DFT results

We ran DFT (r2SCAN) on amorphous W58Ir37Fe5 (remark: a learned potential made the glass; some cells are partly ordered) and found that its vibrational entropy at 300 K is 4.64 k_B per atom and its zero-point energy is 25.3 meV/atom.

When Fe2GaAl in P4/mmm is calculated with DFT (r2SCAN), the energy above hull is 0.0 meV/atom, the cohesive energy is 4.13 eV/atom, the states at Fermi level is 0.23 per eV per atom, the unenhanced Sommerfeld coefficient is 2.12 mJ/(mol K²) and the density is 6.77 g/cm³.

We ran PBEsol+DMFT on Sc3CoIn2 in P4/mmm (+1.2% biaxial strain in the (110) plane) and found that its electronic heat capacity coefficient γ is 16.104 mJ/(mol K²).

When Mg2Cu6P5 in I4/mmm is calculated with DFT (r2SCAN), the energy above hull is 106 meV/atom, the cohesive energy is 3.57 eV/atom, the states at Fermi level is 0.23 per eV per atom, the unenhanced Sommerfeld coefficient is 7.2 mJ/(mol K²) and the density is 5.22 g/cm³.

We ran DFT (r2SCAN) on germanium-III (Ge) and found that its isochoric heat capacity (50 K) is 7.0 J/(mol K), its isochoric heat capacity (100 K) is 15.1 J/(mol K), its isochoric heat capacity (200 K) is 21.5 J/(mol K), its isochoric heat capacity (298 K) is 23.3 J/(mol K), its isochoric heat capacity (600 K) is 24.5 J/(mol K) and its isochoric heat capacity (1000 K) is 24.8 J/(mol K). When Ge (Fd-3m) is measured, the heat capacity is 24 J/(mol K) (300 K).

We ran DFT (r2SCAN) on Zr2Fe3Al in P6_3/mmc and found that its energy above hull is 0.0 meV/atom, its cohesive energy is 5.14 eV/atom, its states at Fermi level is 0.57 per eV per atom, its unenhanced Sommerfeld coefficient is 8.10 mJ/(mol K²) and its density is 6.83 g/cm³.

When Sr2MnO3Cl in P4/nmm is calculated with r2SCAN+U, the energy above hull is 3 meV/atom, the states at Fermi level is 0.12 per eV per atom, the unenhanced Sommerfeld coefficient is 2.03 mJ/(mol K²) and the density is 4.72 g/cm³.

We ran DFT (r2SCAN) on SrAg2Al in Pnma and found that its energy above hull is 31 meV/atom, its cohesive energy is 3.04 eV/atom, its states at Fermi level is 0.31 per eV per atom, its unenhanced Sommerfeld coefficient is 2.92 mJ/(mol K²) and its density is 5.97 g/cm³.

When KZn(BH4)3 in R3 is calculated with DFT (r2SCAN), the isochoric heat capacity (50 K) is 60 J/(mol K), the isochoric heat capacity (100 K) is 100 J/(mol K), the isochoric heat capacity (200 K) is 151 J/(mol K), the isochoric heat capacity (298 K) is 185 J/(mol K), the isochoric heat capacity (600 K) is 269 J/(mol K) and the isochoric heat capacity (1000 K) is 335 J/(mol K).

When Pt5InSb in P4/mmm is calculated with DFT (r2SCAN), the energy above hull is 0.0 meV/atom, the cohesive energy is 5.18 eV/atom, the states at Fermi level is 0.18 per eV per atom, the unenhanced Sommerfeld coefficient is 2.94 mJ/(mol K²), the density is 16.43 g/cm³ and the formation energy with spin-orbit coupling is -0.367 eV/atom.

When NaYRuH6 in F-43m is calculated with DFT (r2SCAN), the isochoric heat capacity (50 K) is 18.0 J/(mol K), the isochoric heat capacity (100 K) is 47.7 J/(mol K), the isochoric heat capacity (200 K) is 81.0 J/(mol K), the isochoric heat capacity (298 K) is 108.0 J/(mol K), the isochoric heat capacity (600 K) is 162.9 J/(mol K) and the isochoric heat capacity (1000 K) is 194.4 J/(mol K).

We ran r2SCAN+U on YMn3(BO3)4 in R3 and found that its vibrational entropy (50 K) is 12 J/(mol K), its vibrational entropy (100 K) is 58 J/(mol K), its vibrational entropy (200 K) is 180 J/(mol K), its vibrational entropy (298 K) is 290 J/(mol K), its vibrational entropy (600 K) is 552 J/(mol K) and its vibrational entropy (1000 K) is 780 J/(mol K).

We ran DFT (r2SCAN) on GaCr3S6 in P3m1 and found that its energy above hull is 5 meV/atom, its cohesive energy is 4.09 eV/atom, its states at Fermi level is 0.06 per eV per atom, its unenhanced Sommerfeld coefficient is 1.5 mJ/(mol K²) and its density is 3.76 g/cm³.

When Ba2SrAl2Si2 in Immm is calculated with DFT (r2SCAN), the energy above hull is 1 meV/atom, the cohesive energy is 3.67 eV/atom, the states at Fermi level is 0.31 per eV per atom, the unenhanced Sommerfeld coefficient is 5.18 mJ/(mol K²) and the density is 3.70 g/cm³.

When W2MoAl4Ge2 in C2 is calculated with DFT (r2SCAN), the energy above hull is 55 meV/atom, the cohesive energy is 5.00 eV/atom, the states at Fermi level is 0.29 per eV per atom, the unenhanced Sommerfeld coefficient is 6.12 mJ/(mol K²), the density is 8.81 g/cm³ and the formation energy with spin-orbit coupling is -0.132 eV/atom.

When CuAl in Pmmn is calculated with DFT (r2SCAN), the energy above hull is 83 meV/atom, the cohesive energy is 3.90 eV/atom, the states at Fermi level is 0.18 per eV per atom, the unenhanced Sommerfeld coefficient is 0.86 mJ/(mol K²) and the density is 5.70 g/cm³. In experiments on CuAl (η, C2/m), the density is 5.31 g/cm³.